Computed values

* rhombohedral YNb₃Al₈ (space group R3m): DFT (r2SCAN) D_calc 4.804 g/cm3, avg. NN distance r_NN 2.715 Å, cell parameter a 5.212 Å, c lattice constant 25.72 Å, average distance from the Nb site to its 16 nearest neighbors 3.085 Å
* rhombohedral Zr₆CCl₁₂ (space group R3̄): DFT (r2SCAN) D_calc 3.69 g/cm3, signed distance to the hull of all other phases (positive above) 45 meV/atom, atomization energy per atom 4.97 eV atom⁻¹
* cubic V₂MoRh (space group Fm3̄m): DFT (r2SCAN) D_calc 9.027 g/cm3, avg. NN distance r_NN 2.619 Å, cell parameter a 6.049 Å, average distance from the Rh site to its 8 nearest neighbors 2.619 Å
* orthorhombic Na₃Ni₂RuO₆ (space group Fddd): r2SCAN+U D_calc 5.11 g/cm3, signed distance to the hull of all other phases (positive above) 20 meV/atom
* glassy Ge₀.₂₉Sb₀.₂Te₀.₅₁: r2SCAN+rVV10 (remark: a learned potential made the glass) material density 5.66 g/cm3
* orthorhombic LiAsF₆·H₂O (space group Imma): r2SCAN+rVV10 D_calc 3.09 g/cm3, signed distance to the hull of all other phases (positive above) -2 meV/atom, atomization energy per atom 3.80 eV atom⁻¹
* Ta12As9S8 (space group R3m): DFT (r2SCAN) D_calc 9.68 g/cm3, atomization energy per atom 5.81 eV atom⁻¹, DOS at E_F 0.198 per eV per atom
* glassy Hf₀.₇₃Ti₀.₂₇O₂: r2SCAN+rVV10 (remark: a learned potential made the glass) material density 8.17 g/cm3